{"compound": "SnO", "space_group": "Pmn21", "method": "CHGNet 0.3.0+D3(BJ) (machine-learned potential)", "volume of the unit cell [Å³]": 74.71, "number of atoms in the cell": 4}
{"compound": "Cu3P (copper(I) phosphide)", "space_group": "Pm-3m", "method": "PET-OMat-S (machine-learned potential)", "volume of the unit cell [Å³]": 82.83, "number of atoms in the cell": 4, "volume per atom [Å³]": 20.71}
{"compound": "BaMg2Cu2", "space_group": "Fmmm", "method": "MS0", "volume of the unit cell (20 atoms) [Å³]": 468.9, "volume per atom [Å³]": 23.44}
{"compound": "Li2CuBi", "space_group": "Cmcm", "method": "HSE06", "volume of the unit cell [Å³]": 320.6, "number of formula units Z": 4, "volume per atom [Å³]": 20.03}
{"compound": "Hg2Au2Ca3Sb4", "space_group": "P-3m1", "method": "r²SCAN", "volume of the unit cell (11 atoms) [Å³]": 299.7, "volume per atom [Å³]": 27.25}
{"compound": "Co5Fe2", "space_group": "C2/m", "method": "r²SCAN", "volume of the unit cell [Å³]": 157.1, "number of formula units Z": 2}
{"compound": "Be3Pd2Fe", "space_group": "P4/mmm", "method": "LDA", "volume of the unit cell (Z = 1) [Å³]": 59.40}
{"compound": "ScGe (scandium monogermanide)", "space_group": "Cmcm", "method": "r²SCAN", "volume of the unit cell [Å³]": 306.4, "number of atoms in the cell": 16}
{"compound": "layered lithium niobite", "method": "LDA", "volume of the unit cell [Å³]": 73.11, "number of formula units Z": 2, "volume per atom [Å³]": 9.139}
{"compound": "RbAgSnCl6", "space_group": "P312", "method": "r²SCAN", "volume of the unit cell (9 atoms) [Å³]": 288.9}
{"compound": "HfSrBaS4", "space_group": "Cmmm", "method": "r2SCAN+SOC", "volume of the unit cell (Z = 4) [Å³]": 748.2}
{"compound": "IrFeTi2", "space_group": "Fm-3m", "method": "optPBE-vdW", "volume of the unit cell (16 atoms) [Å³]": 229.0}